Computed values

melt-quenched amorphous (SiO2)0.59(MgO)0.41
functional: r²SCAN+rVV10
remark: a learned potential made the glass
S_vib(300 K): 1.77 k_B per atom
zero point energy E_ZP: 94.1 meV per atom

Cr8InGa (space group P4/m), +4.5% shear strain between [110] and [001]
functional: PBEsol+DMFT
Sommerfeld coefficient γ: 26.94 mJ/(mol K²)

Pd, -0.75% biaxial strain in the (111) plane
functional: PBEsol+DMFT
Sommerfeld coefficient γ: 6.642 mJ/(mol K²)
experiment: unstrained Pd (Fm-3m): Sommerfeld coefficient 9 mJ/(mol K²) (crystalline)

Cu1 Sc6 Te2 (space group P-62m, #189)
functional: DFT (r2SCAN)
energy above the ground-state hull: 0.0 meV per atom
cohesive energy (E_coh): 4.31 eV atom⁻¹
DOS at E_F: 0.93 per eV per atom
band-structure Sommerfeld coefficient γ_band: 19.80 mJ/(mol K²)
D_calc: 4.95 g/cm^3
DFT+SOC formation energy: -0.681 eV atom⁻¹

Zn7Al5 (space group C2/m)
functional: DFT (r2SCAN)
energy above the ground-state hull: 101 meV per atom
cohesive energy (E_coh): 2.25 eV atom⁻¹
DOS at E_F: 0.31 per eV per atom
band-structure Sommerfeld coefficient γ_band: 8.6 mJ/(mol K²)
D_calc: 5.14 g/cm^3

Al5 Sc2 Zn1 (space group Pbam, #55)
functional: DFT (r2SCAN)
energy above the ground-state hull: 0.0 meV per atom
cohesive energy (E_coh): 3.91 eV atom⁻¹
DOS at E_F: 0.30 per eV per atom
band-structure Sommerfeld coefficient γ_band: 5.60 mJ/(mol K²)
D_calc: 3.56 g/cm^3

Co1 Cu1 Ru6 (space group Pm-3, #200)
functional: PBEsol+DMFT
Sommerfeld coefficient γ: 51.088 mJ/(mol K²)

Chevrel-phase SrMo6S8
functional: DFT (r2SCAN)
heat capacity C_v at 50 K: 69 J/(mol K)
heat capacity C_v at 100 K: 176 J/(mol K)
heat capacity C_v at 200 K: 294 J/(mol K)
heat capacity C_v at 298 K: 333 J/(mol K)
heat capacity C_v at 600 K: 363 J/(mol K)
heat capacity C_v at 1000 K: 370 J/(mol K)